DFT results

1. ZrNBr in #119: r2SCAN+rVV10 ΔEf -1.81 eV per atom
2. Co2CuAl intermetallic in #123: PW91 (remark: doubtful: it includes the strain energy of another functional's geometry) ΔEf -0.11 eV per atom
3. Ac2PdTe4 (actinium palladium telluride) in #123: r2SCAN+rVV10 ΔEf -1.37 eV per atom
4. Sc3PbSe4 in Pm-3m: PBEsol ΔEf -1.22 eV per atom
5. Sr3In8Pb2Te3 (strontium indium lead telluride) in #123: r2SCAN+rVV10 ΔEf -0.68 eV per atom
6. ZrTcP (zirconium technetium phosphide) in #189: r2SCAN ΔEf -1.16 eV per atom
7. NiFe(CN)4 in #65: r2SCAN ΔEf 0.31 eV per atom
8. Na2IrO4 in P2/c: r2SCAN ΔEf -1.24 eV per atom
9. ZrNb2C3 (zirconium niobium carbide) in #164: r2SCAN ΔEf -0.84 eV per atom
10. CaWN2 (calcium tungsten nitride) in #194: r2SCAN ΔEf -1.09 eV per atom
11. Cs3MoF6 in P-31m: PBE ΔEf -2.59 eV per atom
12. Tl2GeAs2 in #72: r2SCAN+rVV10 ΔEf 0.04 eV per atom
13. CuZn2Ga intermetallic in #62: r2SCAN ΔEf -0.01 eV per atom
14. TiNbMo2 intermetallic in #225: r2SCAN ΔEf -0.08 eV per atom
15. NaTlSe2 (sodium thallium selenide) in #166: r2SCAN ΔEf -0.66 eV per atom
16. FeCl3 (iron chloride) in #148: PBE ΔEf -0.77 eV per atom; vs lab value: formation enthalpy -95.46 kcal/mol (BiI3 type, 298 K)
17. CaTc4Al8 intermetallic in #139: r2SCAN ΔEf -0.41 eV per atom
18. HfZrBr4Cl2 in #12: r2SCAN+rVV10 ΔEf -1.72 eV per atom
19. ThBiSb (thorium bismuth antimonide) in #139: r2SCAN ΔEf -0.80 eV per atom
20. Ra2LaBiO6 (radium lanthanum bismuth oxide) in #148: r2SCAN ΔEf -2.55 eV per atom
21. Cs5KO2F2 in #1: r2SCAN ΔEf -1.78 eV per atom
22. CuNbSe2 in P63mc: r2SCAN ΔEf -0.70 eV per atom
23. YbMg4Cu intermetallic in #189: r2SCAN ΔEf -0.09 eV per atom
24. LaAs2 (lanthanum arsenide) in #9: r2SCAN+rVV10 ΔEf -1.25 eV per atom
25. Sn5GeAs4 in #156: r2SCAN ΔEf -0.02 eV per atom
26. LiBa2ZrN3 in P4/nmm, no spin: r2SCAN ΔEf -1.01 eV per atom
27. SrSnP (strontium tin phosphide) in #129: r2SCAN ΔEf -0.87 eV per atom
28. K2NaAs (potassium sodium arsenide) in #216: r2SCAN ΔEf -0.46 eV per atom
29. CaYBC2 in #11: r2SCAN ΔEf -0.46 eV per atom
30. α-Ga2O3: PBEsol ΔEf -1.93 eV per atom; vs lab value: Ga2O3 (C2/m): formation enthalpy -1083.3 kJ/mol (298 K)
31. Cs2NaLuF6 in Fm-3m: r2SCAN0 ΔEf -3.66 eV per atom
32. Sr2MgCd intermetallic in #225: r2SCAN ΔEf -0.18 eV per atom